First-principles data

| compound | space group | system | functional | remark | result |
|---|---|---|---|---|---|
| orthorhombic RuGa2 intermetallic | Fddd | Si substituting for Ga | DD-RSH-CAM | - | transition level above valence band (+1/0) 0.32 eV; transition level below conduction band (+1/0) 0.00 eV |
| diamond-cubic Ge | - | H at a substitutional site | r²SCAN with HSE06 band edges | further charges may be stable | transition level above valence band (-2/-3) 0.58 eV; transition level below conduction band (-2/-3) 0.18 eV |